Computed values

crystal; space group; theory; result
K₃NaW₂O₈; P-3m1; PBEsol; "conventional cell volume (14 atoms) 240.2 Å³; volume per atom 17.16 Å³"
Sc₂YAlO₆; R3; PBE; conventional cell volume (hexagonal axes, 30 atoms) 353.1 Å³
Ta₄AlC₃ MAX phase; -; r2SCAN; "conventional cell volume 203.4 Å³; number of formula units Z 2; volume per atom 12.71 Å³"
Ba₃Y₂Fe₃O₁₂; R3; r2SCAN+U; "conventional cell volume (hexagonal axes) 813.6 Å³; number of formula units Z 3"
PbMgGe₂O₆; C2/c; r2SCAN+rVV10; conventional cell volume (40 atoms) 504.8 Å³
In2AlP3; C2/m; PET-OMAD-S (machine-learned potential); conventional cell volume (12 atoms) 230.7 Å³
Ag3ScCl6; R-3; r2SCAN+D3(BJ)-ATM; conventional cell volume (hexagonal axes, Z = 3) 697.4 Å³
Fe₃Al₂Si₃; P-4n2; r2SCAN; conventional cell volume (32 atoms) 389.4 Å³
Y2IrGe2; C2/m; r2SCAN; "conventional cell volume 414.6 Å³; number of atoms in the cell 20; volume per atom 20.73 Å³"
C₁₈H₂₈Br₂; P-1; r2SCAN+rVV10; conventional cell volume (Z = 1) 419.0 Å³
Sc₂VN₃; P-3m1; PBE; "conventional cell volume 62.17 Å³; number of atoms in the cell 6; volume per atom 10.36 Å³"
MgSn3SbTe3; Pm-3m; r2SCAN; conventional cell volume (Z = 1) 238.6 Å³
Cs₂PdF₆; Fm-3m; r2SCAN; "conventional cell volume 725.4 Å³; number of atoms in the cell 36"
Au; -; PBE; conventional cell volume (4 atoms) 72.64 Å³
PdSiGe; I-4m2; PBE; conventional cell volume (Z = 2) 106.9 Å³
enargite-type Cu₃PS₄; -; r2SCAN; conventional cell volume (16 atoms) 274.2 Å³
MoNi₅Be₂; I4/mmm; r2SCAN; "conventional cell volume 162.6 Å³; number of formula units Z 2"
InBSb₂; P-4m2; PBEsol; "conventional cell volume 101.7 Å³; number of atoms in the cell 4"
LaScWO₆; P312; r2SCAN; conventional cell volume (Z = 1) 125.5 Å³
FeB-type HfSi; -; PET-OMAD-S (machine-learned potential); conventional cell volume (Z = 4) 133.8 Å³
OsTe₂; Pa-3; vdW-DF3-opt2; conventional cell volume (Z = 4) 267.5 Å³
Ag₂S; Cmcm; r2SCAN+rVV10; "conventional cell volume (12 atoms) 232.3 Å³; volume per atom 19.36 Å³"
KAg₂PS₄; I-42m; r2SCAN+D4; conventional cell volume (16 atoms) 355.5 Å³
Bi₂PbSnO₆; R-3; SevenNet-l3i5 (machine-learned potential); conventional cell volume (hexagonal axes, 30 atoms) 508.4 Å³